Compound & Functional & Remark & Result \\
\hline
amorphous Zr65Ta35 oxide & r2SCAN+rVV10 & a learned potential made the glass & harmonic heat capacity (100 K) 0.151 J/(g K); harmonic heat capacity (150 K) 0.232 J/(g K); harmonic heat capacity (200 K) 0.295 J/(g K); harmonic heat capacity (250 K) 0.343 J/(g K); harmonic heat capacity (300 K) 0.377 J/(g K); harmonic heat capacity (400 K) 0.422 J/(g K) \\
a-B–Si–Al–O (13.8 at.% B, 13.8 at.% Si, 9.7 at.% Al and 62.8 at.% O) & r2SCAN+rVV10 & a learned potential made the glass & harmonic heat capacity (500 K) 1.06 J/(g K); harmonic heat capacity (600 K) 1.13 J/(g K) \\
a-Si–Ca–O–N (26.5 at.% Si, 13 at.% Ca, 49.6 at.% O and 10.9 at.% N) & r2SCAN+rVV10 & a learned potential made the glass & harmonic heat capacity (100 K) 0.269 J/(g K); harmonic heat capacity (150 K) 0.420 J/(g K); harmonic heat capacity (200 K) 0.542 J/(g K); harmonic heat capacity (250 K) 0.641 J/(g K); harmonic heat capacity (300 K) 0.722 J/(g K); harmonic heat capacity (400 K) 0.841 J/(g K) \\
amorphous As28Sb6Te52Se14 & r2SCAN+rVV10 & a learned potential made the glass & harmonic heat capacity (100 K) 0.186 J/(g K); harmonic heat capacity (150 K) 0.210 J/(g K); harmonic heat capacity (200 K) 0.220 J/(g K); harmonic heat capacity (250 K) 0.225 J/(g K); harmonic heat capacity (300 K) 0.228 J/(g K); harmonic heat capacity (400 K) 0.232 J/(g K) \\
amorphous B60N40 at 2.316 g/cm³ & r2SCAN+rVV10 & a learned potential made the glass & harmonic heat capacity (100 K) 0.168 J/(g K); harmonic heat capacity (150 K) 0.351 J/(g K); harmonic heat capacity (200 K) 0.548 J/(g K); harmonic heat capacity (250 K) 0.737 J/(g K); harmonic heat capacity (300 K) 0.911 J/(g K); harmonic heat capacity (400 K) 1.20 J/(g K) \\
WCoSi metallic glass (atomic ratio W:Co:Si = 56:39:5) & r2SCAN & a learned potential made the glass; some cells are partly ordered & harmonic heat capacity (100 K) 0.123 J/(g K); harmonic heat capacity (150 K) 0.154 J/(g K); harmonic heat capacity (200 K) 0.170 J/(g K); harmonic heat capacity (250 K) 0.178 J/(g K); harmonic heat capacity (300 K) 0.183 J/(g K); harmonic heat capacity (400 K) 0.188 J/(g K) \\
CoFeScB metallic glass (atomic ratio Co:Fe:Sc:B = 68:18:5:9) & r2SCAN & a learned potential made the glass & harmonic heat capacity (100 K) 0.240 J/(g K); harmonic heat capacity (150 K) 0.327 J/(g K); harmonic heat capacity (200 K) 0.375 J/(g K); harmonic heat capacity (250 K) 0.402 J/(g K); harmonic heat capacity (300 K) 0.420 J/(g K); harmonic heat capacity (400 K) 0.439 J/(g K) \\
a-Si–Ba–P–O (24.8 at.% Si, 6.6 at.% Ba, 3.5 at.% P and 65 at.% O) & r2SCAN+rVV10 & a learned potential made the glass & harmonic heat capacity (100 K) 0.236 J/(g K); harmonic heat capacity (150 K) 0.343 J/(g K); harmonic heat capacity (200 K) 0.432 J/(g K); harmonic heat capacity (250 K) 0.506 J/(g K); harmonic heat capacity (300 K) 0.568 J/(g K); harmonic heat capacity (400 K) 0.662 J/(g K) \\
a-Hf–Zr–Lu–O (26.8 at.% Hf, 3.7 at.% Zr, 3.4 at.% Lu and 66.1 at.% O) & r2SCAN+rVV10 & a learned potential made the glass & harmonic heat capacity (500 K) 0.330 J/(g K); harmonic heat capacity (600 K) 0.340 J/(g K) \\
a-Ga–Mg–O (38.4 at.% Ga, 2 at.% Mg and 59.6 at.% O) & r2SCAN+rVV10 & a learned potential made the glass & harmonic heat capacity (100 K) 0.204 J/(g K); harmonic heat capacity (150 K) 0.308 J/(g K); harmonic heat capacity (200 K) 0.390 J/(g K); harmonic heat capacity (250 K) 0.453 J/(g K); harmonic heat capacity (300 K) 0.501 J/(g K); harmonic heat capacity (400 K) 0.563 J/(g K) \\
amorphous In48Sn25Ga18Al9 oxide & r2SCAN+rVV10 & a learned potential made the glass & harmonic heat capacity (500 K) 0.466 J/(g K); harmonic heat capacity (600 K) 0.481 J/(g K) \\
a-Si–Ti–B–Al–O (23.7 at.% Si, 4.5 at.% Ti, 3.8 at.% B, 2.4 at.% Al and 65.6 at.% O) & r2SCAN+rVV10 & a learned potential made the glass & harmonic heat capacity (100 K) 0.269 J/(g K); harmonic heat capacity (150 K) 0.417 J/(g K); harmonic heat capacity (200 K) 0.542 J/(g K); harmonic heat capacity (250 K) 0.647 J/(g K); harmonic heat capacity (300 K) 0.735 J/(g K); harmonic heat capacity (400 K) 0.870 J/(g K) \\
a-Hf–La–Al–Zr–O (15.2 at.% Hf, 11.2 at.% La, 5.4 at.% Al, 4.3 at.% Zr and 63.9 at.% O) & r2SCAN+rVV10 & a learned potential made the glass & harmonic heat capacity (100 K) 0.144 J/(g K); harmonic heat capacity (150 K) 0.212 J/(g K); harmonic heat capacity (200 K) 0.264 J/(g K); harmonic heat capacity (250 K) 0.302 J/(g K); harmonic heat capacity (300 K) 0.330 J/(g K); harmonic heat capacity (400 K) 0.365 J/(g K) \\
a-SiC:H (29 at.% Si, 38 at.% C and 33 at.% H, 2.379 g/cc) & r2SCAN+rVV10 & a learned potential made the glass & harmonic heat capacity (100 K) 0.184 J/(g K); harmonic heat capacity (150 K) 0.361 J/(g K); harmonic heat capacity (200 K) 0.539 J/(g K); harmonic heat capacity (250 K) 0.707 J/(g K); harmonic heat capacity (300 K) 0.856 J/(g K); harmonic heat capacity (400 K) 1.09 J/(g K) \\
WP metallic glass (atomic ratio W:P = 76:24) & r2SCAN & a learned potential made the glass & harmonic heat capacity (500 K) 0.164 J/(g K); harmonic heat capacity (600 K) 0.166 J/(g K) \\
a-Ti–Zr–Nb–O (12.1 at.% Ti, 10.5 at.% Zr, 9.2 at.% Nb and 68.2 at.% O) & r2SCAN+rVV10 & a learned potential made the glass & harmonic heat capacity (100 K) 0.199 J/(g K); harmonic heat capacity (150 K) 0.316 J/(g K); harmonic heat capacity (200 K) 0.408 J/(g K); harmonic heat capacity (250 K) 0.477 J/(g K); harmonic heat capacity (300 K) 0.528 J/(g K); harmonic heat capacity (400 K) 0.594 J/(g K) \\